Simulation summary

DFT-r2SCAN run on B₂Fe₃Pt in Fmm2, using the Fe₃NiB₂ cell parameters finished: net spin moment = 1.18 μB/atom
DFT-r2SCAN run on Os₂Si₂Tm in I4/mmm (remark: 4f moments left out) finished: net spin moment = 0.00 μB/atom
r²SCAN+U+rVV10 run on C₂CoCs₂O₆ in C2/m finished: net spin moment = 0.00 μB/atom
DFT (LDA) run on AgAuNi₆ in P4/mmm finished: net spin moment = 0.36 μB/atom
DFT-r2SCAN run on AgCuHgGaS4 in I-4 finished: net spin moment = 0.00 μB/atom
DFT-HSE06 run on MoPt2S6 in C2/m finished: net spin moment = 0.23 μB/atom
DFT (LDA) run on N₂YZr in R3̄m finished: net spin moment = 0.00 μB/atom
DFT-HSE06 run on AgCo₆Cu in Pmm2 (remark: doubtful: the cells may be in different spin or electronic states, so their differences needn't come from the stated change) finished: net spin moment = 1.50 μB/atom
rev-vdW-DF2 run on I₅InPb₂ in I4/mcm finished: net spin moment = 0.00 μB/atom
DFT-r2SCAN run on rhodplumsite (Pb₂Rh₃S₂) finished: net spin moment = 0.00 μB/atom
r²SCAN+rVV10 run on C₅H₃Ag₂N₂O₅V in P1̄ finished: net spin moment = 0.00 μB/atom
r²SCAN+rVV10 run on K₃NpSb₂Se₆ in C2/m finished: net spin moment = 0.00 μB/atom
HISS run on H₄MnNS₆Sb₃ in R3 finished: net spin moment = 0.33 μB/atom
rVV10 run on BrCrTe in C2/m finished: net spin moment = 1.00 μB/atom
r²SCAN+U run on CaFeLaO₆W in Pc finished: net spin moment = 0.30 μB/atom
DFT-r2SCAN run on CuNi₈ in I4/mmm finished: net spin moment = 0.63 μB/atom
r²SCAN+U run on Ba4Ag2Mn2O2(AsO3)(AsO4)3 in P1 finished: net spin moment = 0.28 μB/atom
r²SCAN+U run on As₃Mn₃O₁₂Sr in Imma finished: net spin moment = 0.00 μB/atom
r²SCAN-L run on AgPdTi₂ in Fm3̄m finished: net spin moment = 0.55 μB/atom
r²SCAN+U run on Cd₂NiO₆Pa in C2/m finished: net spin moment = 0.10 μB/atom
DFT-r2SCAN run on CaMg₃₀NbO₃₂ in P4/mmm finished: net spin moment = 0.00 μB/atom
DFT-r2SCAN run on VRh3Ga2 in P4/mmm finished: net spin moment = 0.00 μB/atom
vdW-DF-cx run on BrI₂Ti in Ama2, uniaxial strain ∥ [010]: +1% (remark: doubtful: the k-mesh, or the interpolation on it, may be too coarse) finished: net spin moment = 0.12 μB/atom
r²SCAN+rVV10 run on Br₆KPuRb in P3̄1c finished: net spin moment = 0.44 μB/atom
DFT-r2SCAN run on CrNi₂Pt₃ in Cmmm finished: net spin moment = 0.26 μB/atom
DFT (LDA) run on Co₃Pt₅ in P4/mmm finished: net spin moment = 0.91 μB/atom
DFT-r2SCAN run on Ta₅W₄Zn, (101)-oriented slab, roughly 13 Å in thickness, a {510} face of the cubic parent, outermost tantalum substituted with vanadium finished: net spin moment = 0.13 μB/atom
DFT-PBEsol run on Co5CuAl4 in P4/mmm, on the lattice of Ir5CuAl4 finished: net spin moment = 0.12 μB/atom
DFT-r2SCAN run on IrLa₂O₆Zn in R3̄ finished: net spin moment = 0.10 μB/atom
DFT-r2SCAN run on FeGa2Al in P-421m finished: net spin moment = 0.00 μB/atom
r²SCAN+rVV10 run on Co₄GeSb₉Sn₂Y in P1 finished: net spin moment = 0.00 μB/atom
DFT-r2SCAN run on Ba₂In₂N₄Sn in R3̄m finished: net spin moment = 0.00 μB/atom